Computed values

KTl2TaO4 in Cm, -1.5% biaxial strain in the (001) plane by PBEsol → lowest zone-center optical phonon frequency (negative if imaginary) 23.19 cm^-1, mean clamped-ion dielectric constant 4.276, long-wavelength index of refraction (isotropic average) 2.068
ZrNiCuAl in F-43m by r²SCAN → lowest zone-center optical phonon frequency (negative if imaginary) 119.1 cm^-1
white tin (Sn), ε_[001] = +1%, uniaxial by LDA → lowest zone-center optical phonon frequency (negative if imaginary) 49.25 cm^-1
C15 TaV2 in Fd-3m by PET-MAD-S 1.6 (machine-learned potential) → lowest zone-center optical phonon frequency (negative if imaginary) 146.4 cm^-1
CdZn2STe2 in I-4m2, ε_[001] = -1.5%, uniaxial by Stillinger-Weber (force field) → lowest zone-center optical phonon frequency (negative if imaginary) 71.55 cm^-1
MoRu3Si2 in P4/mmm by HSE12s → lowest zone-center optical phonon frequency (negative if imaginary) 51.36 cm^-1
LiCu3 in Pm-3m, +2.4% shear strain between [110] and [001] by r²SCAN → lowest zone-center optical phonon frequency (negative if imaginary) 170.9 cm^-1
Ca2CrO3I in P4/nmm by LDA → lowest zone-center optical phonon frequency (negative if imaginary) -53.44 cm^-1
Hg4Se3Te in R-3m by r²SCAN → lowest zone-center optical phonon frequency (negative if imaginary) -62.44 cm^-1
SrRhGa in P4/nmm, +1.5% equibiaxial strain in (001) by PBEsol → lowest zone-center optical phonon frequency (negative if imaginary) 92.94 cm^-1
Co4Ni in Immm by MEAM (force field) → lowest zone-center optical phonon frequency (negative if imaginary) 126.4 cm^-1
HfVTi2S8 in P3m1 by r2SCAN+rVV10 → lowest zone-center optical phonon frequency (negative if imaginary) -109.9 cm^-1
RuPSe in P2_1/c by PET-MAD-S 1.6 (machine-learned potential) → lowest zone-center optical phonon frequency (negative if imaginary) 129.9 cm^-1
NaAgPtF6 in P312 by PET-MAD-S 1.6+D3(BJ) (machine-learned potential) → lowest zone-center optical phonon frequency (negative if imaginary) -44.47 cm^-1
ordered CuSn0.5Si0.5O3 in Pmm2, shear strain of +2.25% between the [100] and [010] directions by HSE06 (remark: not the ground state) → lowest zone-center optical phonon frequency (negative if imaginary) 22.51 cm^-1
CaSn2Se3 in P-3m1 by PBEsol → lowest zone-center optical phonon frequency (negative if imaginary) 57.01 cm^-1, average lattice thermal conductivity at room temperature 1.689 W m⁻¹ K⁻¹, lattice contribution to the thermal conductivity normal to the c axis at room temperature 1.687 W m⁻¹ K⁻¹, κph ∥ c at room temperature 1.695 W m⁻¹ K⁻¹, κl,avg (300 K, no isotope scattering) 1.704 W m⁻¹ K⁻¹
ordered In0.2Ga0.8P0.6As0.4 in R3m, under uniaxial strain of +1.5% in the [11-20] direction, other dimensions fixed by HSE06 → lowest zone-center optical phonon frequency (negative if imaginary) 46.28 cm^-1
dolomite (CaMgC2O6) by HISS → lowest zone-center optical phonon frequency (negative if imaginary) 162.8 cm^-1
scheelite CaWO4 by r²SCAN → lowest zone-center optical phonon frequency (negative if imaginary) 84.70 cm^-1, mean clamped-ion dielectric constant 3.605, long-wavelength index of refraction (isotropic average) 1.899, refractive index difference ne − no 0.012; vs experiment: electronic permittivity 3.75 (scheelite, along c), refractive index 1.92 (scheelite, at 589 nm, mean index), size of the birefringence 0.016 (scheelite, at 589 nm, natural)
ordered CdGa0.5Al0.5 in C2/m by HSE06 → lowest zone-center optical phonon frequency (negative if imaginary) 35.78 cm^-1
RbScO2 in P6_3/mmc by LDA → lowest zone-center optical phonon frequency (negative if imaginary) 76.15 cm^-1
Li8SF6 in R-3 by HSE06 → lowest zone-center optical phonon frequency (negative if imaginary) 138.2 cm^-1
ordered Hf0.5Ti0.5Se2 in P2/m by rVV10 → lowest zone-center optical phonon frequency (negative if imaginary) -82.89 cm^-1
In5Sn in Cmmm by PBEsol → lowest zone-center optical phonon frequency (negative if imaginary) 30.59 cm^-1
LaCuO2 in P6_3/mmc, -0.5% equibiaxial strain in (0001) by r²SCAN → lowest zone-center optical phonon frequency (negative if imaginary) 34.68 cm^-1, average lattice thermal conductivity at room temperature 13.22 W m⁻¹ K⁻¹, lattice contribution to the thermal conductivity normal to the c axis at room temperature 12.73 W m⁻¹ K⁻¹, κph ∥ c at room temperature 14.20 W m⁻¹ K⁻¹, κl,avg (300 K, no isotope scattering) 13.27 W m⁻¹ K⁻¹
VCu3 in Pm-3m by HSE06 → lowest zone-center optical phonon frequency (negative if imaginary) 150.6 cm^-1
Sc2Te in P6_3/mmc by PET-MAD-S 1.6 (machine-learned potential) → lowest zone-center optical phonon frequency (negative if imaginary) 55.47 cm^-1
NbIr3 in P63/mmc by PBEsol → lowest zone-center optical phonon frequency (negative if imaginary) 117.4 cm^-1
Ru2CuAl3 in Amm2 by PET-OMat-S (machine-learned potential) (remark: doubtful: it relaxed to a cell whose proportions differ from the given one's by over 8%) → lowest zone-center optical phonon frequency (negative if imaginary) 115.3 cm^-1
rock-salt ScN in Fm-3m, +4.5% uniaxial strain along [111], other dimensions held by HSE06 → lowest zone-center optical phonon frequency (negative if imaginary) 263.4 cm^-1
ordered CuIn0.5Al0.5Se2 in I-42m by r²SCAN → lowest zone-center optical phonon frequency (negative if imaginary) 58.36 cm^-1
SrMn2Sb2 in P-3m1, -2% equibiaxial strain in (0001) by SevenNet-l3i5 (machine-learned potential) (remark: not the ground state) → lowest zone-center optical phonon frequency (negative if imaginary) 54.79 cm^-1